DFT results

NbPdAs2 (space group Pnma) / r²SCAN / unit cell volume (16 atoms): 268.2 Å³ / volume per atom: 16.76 Å³
MgCd2Te3 (space group Cmc2_1) / HSE / unit cell volume (Z = 4): 835.8 Å³
Ru2CoNiAl4 (space group P4/mmm) / GGA-PBEsol / volume of the unit cell (Z = 1): 99.32 Å³
NbC (space group P-6m2) / GGA-PBE / unit cell volume: 23.20 Å³ / number of formula units Z: 1
TaSiC2 (space group P3m1) / RPBE / unit-cell volume: 101.1 Å³ / number of formula units Z: 2 / volume per atom: 12.64 Å³
In3As2 (space group R-3m) / HSE / unit cell volume (hexagonal axes): 364.9 Å³ / number of atoms in the cell: 15
BeAl3 (space group Pm-3m) / r²SCAN / unit-cell volume: 57.00 Å³ / number of atoms in the cell: 4
Ca2VBr3Cl3 (space group P2/m) / GGA-PBE / unit-cell volume: 588.6 Å³ / number of atoms in the cell: 18
Hf3ZrO8 (space group P-42m) / SevenNet-l3i5 (machine-learned potential) / unit cell volume: 136.6 Å³ / number of formula units Z: 1
Ta4NiIr7 (space group C2/m) / HSE / unit cell volume: 356.6 Å³ / number of atoms in the cell: 24
Mo3Co (space group Cmmm) / DFT-LDA / unit-cell volume (Z = 2): 109.4 Å³
TaVO5 (space group Pmn2_1) / WC / volume of the conventional unit cell (14 atoms): 180.5 Å³ / volume per atom: 12.90 Å³
As4Ga3AlN8 (space group P-4) / GGA-PBE / cell volume (16 atoms): 206.3 Å³ / volume per atom: 12.89 Å³
Rb2Mn6O13 (space group C2/m) / PBE+U / cell volume (42 atoms): 536.3 Å³
GdZnSn2 (space group P4/nmm) / r²SCAN / unit-cell volume: 188.7 Å³ / number of atoms in the cell: 8
chalcopyrite InGaSb2 / r²SCAN / cell volume V: 509.8 Å³ / number of formula units Z: 4 / volume per atom: 31.86 Å³
Mn3FeV2Al2 (space group Fmmm) / r²SCAN (remark: doubtful) / unit cell volume (32 atoms): 434.7 Å³
CsPt4Zn2 (space group P4/mmm) / GGA-PBE / volume of the conventional unit cell (Z = 1): 149.3 Å³
NaHgGaF6 (space group P-31c) / r²SCAN / cell volume (Z = 2): 245.9 Å³ / volume per atom: 13.66 Å³
GeSi6C (space group P-42m) / GGA-PBEsol / unit cell volume: 139.1 Å³ / number of atoms in the cell: 8
Zr2FePdBi2 (space group I-42d) / r²SCAN / volume of the unit cell: 508.8 Å³ / number of formula units Z: 4 / volume per atom: 21.20 Å³
Ni2InSb (space group P2_1) / r²SCAN / conventional cell volume (Z = 2): 130.4 Å³
In3GaP4 (space group Amm2) / SevenNet-l3i5 (machine-learned potential) / volume of the conventional unit cell (16 atoms): 423.4 Å³ / volume per atom: 26.47 Å³
CrFeCoGe (space group F-43m) / PET-OMat-S (machine-learned potential) / unit cell volume: 193.1 Å³ / number of atoms in the cell: 16
SrCu3O4 (space group Pm-3n) / r²SCAN / volume of the unit cell: 182.2 Å³ / number of formula units Z: 2
Co2Ir3 (space group C2/m) / r²SCAN / unit cell volume: 129.6 Å³ / number of atoms in the cell: 10
Mg2Cd2TeSe3 (space group Cm) / GGA-PBEsol / unit-cell volume: 916.6 Å³ / number of formula units Z: 4
Zr2Ni3P4 (space group P-4m2) / r²SCAN / unit-cell volume (9 atoms): 124.9 Å³
Li4MgAu (space group P3m1) / r²SCAN / volume of the unit cell (Z = 1): 103.9 Å³ / volume per atom: 17.32 Å³
monoclinic BaCO3 / r²SCAN / unit cell volume: 156.9 Å³ / number of formula units Z: 2
SiO2 (space group P6_322) / GGA-PBEsol / unit cell volume: 192.0 Å³ / number of atoms in the cell: 12 / volume per atom: 16.00 Å³
ZrTiSn2C4 (space group P3m1) / GGA-PBEsol / volume of the unit cell: 122.1 Å³ / number of atoms in the cell: 8